Task: estimate the r2SCAN result for Hf2CS MAX phase.
Answer: partial DOS of Hf 5d states at E_F per eV and Hf atom 0.25, partial DOS of C 2p states at E_F per eV and C atom 0.028 and partial DOS of S 3p states at E_F per eV and S atom 0.026

Q: What does r2SCAN+rVV10 give for Sr4OI6 (#186)?
A: The average Sr vibrational frequency ω_av is 105 cm⁻¹, the average O vibrational frequency ω_av is 328 cm⁻¹ and the average I vibrational frequency ω_av is 73 cm⁻¹.